## Ta3NbCr8 in P3m1
r2SCAN results
compression modulus: 255 GPa

## Nd3CuSnS7 in P63
r2SCAN results
compression modulus: 57 GPa

## Ca2Ge3O8 in R-3c
r2SCAN results
compression modulus: 126 GPa

## SrAu4Sb in F-43m
PET-OMat-S (machine-learned potential) results
compression modulus: 81 GPa

## Sn3SSe2 in C2/m
PET-OMat-S (machine-learned potential) results
compression modulus: 50 GPa

## scandium digermanide in Cmcm
r2SCAN results
compression modulus: 86 GPa

## AuSnTe in P213
r²SCAN+rVV10 results
compression modulus: 74 GPa

## TbPO4 in I41/amd
rev-vdW-DF2, under hydrostatic pressure results
compression modulus: 144 GPa

## beta-lead tellurite
r²SCAN+rVV10 results
compression modulus: 44 GPa

## Y2ScAl6 in P6/mmm
HSE06 results
compression modulus: 81 GPa

## SrCoC in P21/c
r2SCAN results
compression modulus: 89 GPa

## TiRh6Ga in P4/mmm
r2SCAN results
compression modulus: 246 GPa